DFT results

Sc$_{3}$SeS$_{2}$ in P$\bar{3}$m1; r²SCAN; magnetization M 0.00 μB/atom
EuClF in P4/nmm, at a temperature of 600 K; r²SCAN; a-axis κ$_{ph}$ within one 100 nm crystallite 1.5 W/mK; b-axis κ$_{ph}$ within one 100 nm crystallite 1.5 W/mK; grain-interior phonon thermal conductivity parallel to c at 100 nm grain size 0.83 W/mK
Ca2RhF8 in C2/m; r²SCAN; mean atoms-in-molecules (AIM) basin volume for Ca 11.4 Å^3; mean atoms-in-molecules (AIM) basin volume for Rh 10.4 Å^3; mean atoms-in-molecules (AIM) basin volume for F 14.3 Å^3
Cs$_{2}$TmLuS$_{4}$ in P$\bar{3}$m1; r2SCAN+rVV10 (remark: 4f levels left out); energy above the hull (EAH) 0.0 meV atom⁻¹; mass per unit volume 5.59 g/cc
Cr$_{2}$Si in Pnma; r²SCAN; volume per atom 13.1 Å³/atom
YScZr in P3m1; HSE; D(E) averaged from about 0.2 eV below to about 0.2 eV above E$_{F}$ 1.173 states/eV per atom; avg. Fermi velocity v$_{F}$ 2.284 10⁵ m/s
Ba$_{2}$AgZn$_{3}$Al$_{4}$ in P$\bar{4}$m2; r²SCAN; formation energy from the elements -0.24 eV/atom
cubic Pb2ScTaO6 in Fm-3m; r²SCAN; principal EFG component V$_{zz}$ at the Pb site 0.00 ×10²¹ V/m²; principal EFG component V$_{zz}$ at the Sc site 0.00 ×10²¹ V/m²; principal EFG component V$_{zz}$ at the Ta site 0.00 ×10²¹ V/m²; principal EFG component V$_{zz}$ at the O site -1.47 ×10²¹ V/m²; asymmetry parameter of the electric field gradient at O 0.00; O NQCC (absolute value) 0.911 MHz